Q: What does r2SCAN+rVV10 give for Br<sub>8</sub>CaSn<sub>3</sub> (R-3m)?
A: The calcium electric field gradient (V<sub>zz</sub>) is 0.63 ×10²¹ V/m², the η<sub>Q</sub>(Ca) is 0.00, the absolute value of the nuclear quadrupole coupling constant of calcium is 0.622 MHz, the highest ν<sub>NQR</sub>(Ca) is 0.133 MHz, the tin electric field gradient (V<sub>zz</sub>) is 2.33 ×10²¹ V/m² and the η<sub>Q</sub>(Sn) is 0.08.

Q: What does r2SCAN meta-GGA give for BiCa<sub>2</sub>O<sub>6</sub>Sb (P2<sub>1</sub>/m)?
A: The bismuth electric field gradient (V<sub>zz</sub>) is -42.4 ×10²¹ V/m², the η<sub>Q</sub>(Bi) is 0.21, the absolute value of the nuclear quadrupole coupling constant of bismuth is 432 MHz, the highest ν<sub>NQR</sub>(Bi) is 71.8 MHz, the antimony electric field gradient (V<sub>zz</sub>) is 21.6 ×10²¹ V/m² and the η<sub>Q</sub>(Sb) is 0.04.

Q: What does r2SCAN+rVV10 give for Cl<sub>2</sub>NbSe<sub>2</sub> (P-1)?
A: The niobium electric field gradient (V<sub>zz</sub>) is 6.98 ×10²¹ V/m², the η<sub>Q</sub>(Nb) is 0.43, the absolute value of the nuclear quadrupole coupling constant of niobium is 54.0 MHz and the highest ν<sub>NQR</sub>(Nb) is 8.86 MHz.

Task: estimate the r2SCAN+rVV10 result for KTl2BS3 (P21/m).
Answer: potassium electric field gradient (V<sub>zz</sub>) 1.11 ×10²¹ V/m², η<sub>Q</sub>(K) 0.63, absolute value of the nuclear quadrupole coupling constant of potassium 1.61 MHz, highest ν<sub>NQR</sub>(K) 0.857 MHz, thallium electric field gradient (V<sub>zz</sub>) 11.7 ×10²¹ V/m² and η<sub>Q</sub>(Tl) 0.97

Task: estimate the r2SCAN+rVV10 result for AgI<sub>3</sub>RbTl (P2<sub>1</sub>/m).
Answer: silver electric field gradient (V<sub>zz</sub>) -1.10 ×10²¹ V/m² and η<sub>Q</sub>(Ag) 0.83

Task: estimate the r2SCAN meta-GGA result for AlBiO<sub>3</sub> (C2/c).
Answer: bismuth electric field gradient (V<sub>zz</sub>) -27.6 ×10²¹ V/m², η<sub>Q</sub>(Bi) 0.15, absolute value of the nuclear quadrupole coupling constant of bismuth 282 MHz and highest ν<sub>NQR</sub>(Bi) 46.9 MHz

Task: estimate the r2SCAN+U result for Ag<sub>2</sub>CuF<sub>6</sub>Mg (P2<sub>1</sub>/c).
Answer: magnesium electric field gradient (V<sub>zz</sub>) 0.67 ×10²¹ V/m², η<sub>Q</sub>(Mg) 0.11, absolute value of the nuclear quadrupole coupling constant of magnesium 3.23 MHz and highest ν<sub>NQR</sub>(Mg) 0.966 MHz

Q: What does r2SCAN meta-GGA give for LaMg5Ir2 (Immm)?
A: The lanthanum electric field gradient (V<sub>zz</sub>) is 13.4 ×10²¹ V/m², the absolute value of the nuclear quadrupole coupling constant of lanthanum is 66.5 MHz and the highest ν<sub>NQR</sub>(La) is 14.1 MHz.

Task: estimate the r2SCAN meta-GGA result for Ag<sub>4</sub>Al<sub>4</sub>Ba<sub>3</sub> (I-43m).
Answer: barium electric field gradient (V<sub>zz</sub>) -14.9 ×10²¹ V/m², η<sub>Q</sub>(Ba) 0.00, absolute value of the nuclear quadrupole coupling constant of barium 85.1 MHz, highest ν<sub>NQR</sub>(Ba) 42.5 MHz, silver electric field gradient (V<sub>zz</sub>) -8.46 ×10²¹ V/m² and η<sub>Q</sub>(Ag) 0.00

Q: What does r2SCAN meta-GGA give for L12 Al<sub>3</sub>Lu?
A: The lutetium electric field gradient (V<sub>zz</sub>) is 0.00 ×10²¹ V/m², the aluminum electric field gradient (V<sub>zz</sub>) is 2.13 ×10²¹ V/m², the η<sub>Q</sub>(Al) is 0.00, the absolute value of the nuclear quadrupole coupling constant of aluminum is 7.54 MHz and the highest ν<sub>NQR</sub>(Al) is 2.26 MHz.

Task: estimate the r2SCAN meta-GGA result for Al<sub>9</sub>LaPd<sub>2</sub> (I4<sub>1</sub>/amd).
Answer: lanthanum electric field gradient (V<sub>zz</sub>) -1.66 ×10²¹ V/m², η<sub>Q</sub>(La) 0.00, absolute value of the nuclear quadrupole coupling constant of lanthanum 8.25 MHz, highest ν<sub>NQR</sub>(La) 1.77 MHz, palladium electric field gradient (V<sub>zz</sub>) 1.95 ×10²¹ V/m² and η<sub>Q</sub>(Pd) 0.14

Q: What does r2SCAN meta-GGA give for Pt<sub>3</sub>Ti<sub>3</sub>Zn<sub>2</sub> (Immm)?
A: The zinc electric field gradient (V<sub>zz</sub>) is -2.12 ×10²¹ V/m², the η<sub>Q</sub>(Zn) is 0.02, the absolute value of the nuclear quadrupole coupling constant of zinc is 6.26 MHz and the highest ν<sub>NQR</sub>(Zn) is 1.88 MHz.